Simulation summary

We ran r2SCAN on V4Cd2C3 (P-3m1) and found that its unit cell volume is 108.1 Å³ and its number of formula units Z is 1.
When MgZn8 (I4/mmm) is calculated with PBEsol, the conventional cell volume is 264.9 Å³ and the number of atoms in the cell is 18.
When GaGe5 (P-3m1) is calculated with r2SCAN, the cell volume V (6 atoms) is 113.5 Å³ and the volume per atom is 18.92 Å³.
When NaCaScF6 (P3) is calculated with r2SCAN, the volume of the conventional unit cell (9 atoms) is 100.4 Å³ and the volume per atom is 11.16 Å³.
When InGaTe3 (Cc) is calculated with HSE06, the unit cell volume (20 atoms) is 697.0 Å³.
We ran SevenNet-l3i5 (machine-learned potential) on SrB2HfO6 (R-3c) and found that its unit-cell volume (hexagonal axes, Z = 6) is 748.6 Å³ and its volume per atom is 12.48 Å³.
When Sc6In2N (Fm-3m) is calculated with r2SCAN, the cell volume (36 atoms) is 729.5 Å³.
When ScHfSi2 (Amm2) is calculated with r2SCAN, the cell volume (Z = 2) is 139.0 Å³ and the volume per atom is 17.38 Å³.
We ran r2SCAN on RbCuScF6 (P312) and found that its volume of the conventional unit cell is 154.0 Å³, its number of formula units Z is 1 and its volume per atom is 17.11 Å³.
We ran r2SCAN on K2La4O4Te3 (I4/mmm) and found that its conventional cell volume is 651.0 Å³ and its number of formula units Z is 2.
When Ag2HfS2Se (C2/m) is calculated with PBEsol, the volume of the unit cell is 519.4 Å³ and the number of atoms in the cell is 24.
We ran r2SCAN on Lu2Cu2In (P4/mbm) and found that its unit-cell volume is 197.8 Å³, its number of atoms in the cell is 10 and its volume per atom is 19.78 Å³.
We ran r2SCANh on Ni3P (I-4) and found that its unit cell volume is 335.7 Å³ and its number of atoms in the cell is 32.
We ran r2SCAN-L on TiBr4 (Pa-3) and found that its cell volume is 1468 Å³ and its number of formula units Z is 8.
We ran r2SCAN+D3(BJ) on AgPd3Al3 (Imm2) and found that its unit-cell volume (14 atoms) is 207.0 Å³ and its volume per atom is 14.78 Å³.
We ran PET-OMat-S (machine-learned potential) on ordered Si0.5Ge0.5 (P3m1) and found that its unit cell volume (8 atoms) is 175.7 Å³.